Calculated properties

BeGeAs2 (I-42d, tetragonal), missing beryllium atom, in the growth regime where the defect forms most readily by r2SCAN with HSE06 band edges (remark: further charges may be stable) -> formation energy (EF = Eg/2) 1.56 eV
Sr3Ag2Fe2O5Se2 (I4/mmm) by DFT-r2SCAN -> shear modulus of elasticity 45.3 GPa, E 117 GPa, Poisson's ratio σ 0.29, crystal density 6.10 g/cc, hydrostatic bulk modulus 88.8 GPa, AU 0.83
Mg2Rh3In (Cmmm, orthorhombic) by DFT-r2SCAN -> shear modulus of elasticity 75.4 GPa, E 193 GPa, Poisson's ratio σ 0.28, crystal density 8.52 g/cc, hydrostatic bulk modulus 144 GPa, AU 0.24
Mg5Rh6Sn (Cmmm, orthorhombic) by DFT-r2SCAN -> bare Drude plasma energy 5.65 eV, smallest principal Drude plasma energy ħω_p 5.51 eV, lowest plasmon energy 16.09 eV, Q_LSP (−ε′/ε″) at 633 nm 0.33, solar absorptance αs (opaque) 37 %, T_vis of a 10 nm film 31 %
CuTiTaS4 (Imma) by DFT-r2SCAN -> formation energy -1.2 eV per atom
Rb2SeS (Cmcm, orthorhombic) by r2SCAN+rVV10 -> electron effective mass along b 0.41 m_0, effective electron mass in the a direction 0.83 m_0, electron effective mass me* along the c direction 1.2 m_0
Ba2Zn11Mn2As2Te6Se6 (P-4m2, tetragonal) by DFT-HSE06 -> theoretical smallest direct band-gap energy Eg,dir 1.30 eV, theoretical band gap including spin-orbit coupling 1.27 eV
Mg14NbZn (P-6m2) by DFT-r2SCAN -> crystal density 2.43 g/cc
Ag2CdGeS4 (I-4), +0.75% biaxial strain in the (001) plane by DFT-PBEsol -> min. optical phonon freq. at Γ (imag. as negative) 27.93 cm⁻¹
WNiRh (Imm2, orthorhombic) by DFT-r2SCAN -> electric field gradient (EFG) Vzz at tungsten nuclei -1.07 ×10²¹ V/m², η of the EFG at W 0.38, electric field gradient (EFG) Vzz at nickel nuclei 1.52 ×10²¹ V/m², η of the EFG at Ni 0.24, Ni quadrupolar coupling magnitude 5.95 MHz, highest NQR transition frequency for Ni 3.01 MHz
C10H24ClGaN2O2 (P-1, triclinic) by DFT-HSE06 -> theoretical smallest direct band-gap energy Eg,dir 6.37 eV, theoretical band gap including spin-orbit coupling 6.34 eV
BaTaNbO6 (Cm, monoclinic), uniaxial strain ε = +0.75% along [001] by DFT-r2SCAN -> min. optical phonon freq. at Γ (imag. as negative) 82.39 cm⁻¹, ⟨ε∞⟩ 3.764, mean long-wavelength refractive index 1.940
V4Ni2P3 (Amm2, orthorhombic) by DFT-r2SCAN -> theoretical band-gap energy 0.0 eV
Sr6SnO8 (Fm-3m, cubic), substitutional lanthanum on the strontium site by r2SCAN with HSE06 band edges (remark: further charges may be stable) -> unpaired-spin count for q = +1 0.00, unpaired-spin count for q = 0 1
Cu2Mg2Hg3CdGa2Te10 (C2, monoclinic), (10-1) surface plane by r2SCAN+rVV10 -> surface energy 0.4 J/m2
α-MnCl2·4H2O by r2SCAN+U+rVV10 -> max. atomic-sphere spin moment ms 4.27 Bohr magnetons, energy difference E_non-AM − EAM between the most stable non-altermagnetic and altermagnetic orders -0.3 meV per magnetic atom